Calculated properties

CaFe12B6 (space group No. 166)
functional: r²SCAN
ρ × λ (worst axis): 16.8 ×10⁻¹⁶ Ω m²
charge-current spin polarization P_j: 62 %

YSc4Pd5 (space group No. 123)
functional: r²SCAN
ρ × λ (worst axis): 25.3 ×10⁻¹⁶ Ω m²

Zr4BN (space group No. 74)
functional: r²SCAN
ρ × λ (worst axis): 30.0 ×10⁻¹⁶ Ω m²

RhIrPt (space group No. 107)
functional: r²SCAN
ρ × λ (worst axis): 5.13 ×10⁻¹⁶ Ω m²

Y2Nb4Al3N3 (space group No. 15)
functional: r²SCAN
ρ × λ (worst axis): 32.3 ×10⁻¹⁶ Ω m²

Ca3In2Sn (space group No. 65)
functional: r²SCAN
ρ × λ (worst axis): 44.5 ×10⁻¹⁶ Ω m²

CeMn2B6 (space group No. 71)
functional: r²SCAN
ρ × λ (worst axis): 30.5 ×10⁻¹⁶ Ω m²

CaMo6Te6 (space group P-6)
functional: r2SCAN+rVV10
ρ × λ (worst axis): 490 ×10⁻¹⁶ Ω m²

CoPtGe2 (space group No. 11)
functional: r²SCAN
ρ × λ (worst axis): 59.4 ×10⁻¹⁶ Ω m²

Cu3Au2Si (space group No. 8)
functional: r²SCAN
ρ × λ (worst axis): 13.1 ×10⁻¹⁶ Ω m²

VCu2Zn3 (space group P4/mmm)
functional: r²SCAN
ρ × λ (worst axis): 43.7 ×10⁻¹⁶ Ω m²

Y2CoRhZn (space group No. 44)
functional: r²SCAN
ρ × λ (worst axis): 30.4 ×10⁻¹⁶ Ω m²

2H-La2Ni7
functional: r²SCAN
ρ × λ (worst axis): 42.9 ×10⁻¹⁶ Ω m²
charge-current spin polarization P_j: 4 %

Au5Zn3 (space group P4/mmm)
functional: r²SCAN
ρ × λ (worst axis): 14.1 ×10⁻¹⁶ Ω m²

Y2Nb4Zn3C3 (space group No. 15)
functional: r²SCAN
ρ × λ (worst axis): 39.9 ×10⁻¹⁶ Ω m²

MgHfPd (space group No. 129)
functional: r²SCAN
ρ × λ (worst axis): 15.5 ×10⁻¹⁶ Ω m²

Mo12NiAl3 (space group No. 47)
functional: r²SCAN
ρ × λ (worst axis): 40.6 ×10⁻¹⁶ Ω m²

YZnGe2 (space group No. 139)
functional: r²SCAN
ρ × λ (worst axis): 24.5 ×10⁻¹⁶ Ω m²

BaMg5Au3 (space group Cmcm)
functional: r²SCAN
ρ × λ (worst axis): 28.9 ×10⁻¹⁶ Ω m²

Sn4SbTe2S (space group P2/m)
functional: r2SCAN+rVV10
ρ × λ (worst axis): 23.2 ×10⁻¹⁶ Ω m²

Sc3Rh2Ag (space group No. 123)
functional: r²SCAN
ρ × λ (worst axis): 13.7 ×10⁻¹⁶ Ω m²

MoGaAl (space group No. 1)
functional: r²SCAN
ρ × λ (worst axis): 57.5 ×10⁻¹⁶ Ω m²

TiTa3Co2 (space group No. 42)
functional: r²SCAN
ρ × λ (worst axis): 18.8 ×10⁻¹⁶ Ω m²

Hf4SnC2Bi (space group No. 187)
functional: r²SCAN
ρ × λ (worst axis): 56.9 ×10⁻¹⁶ Ω m²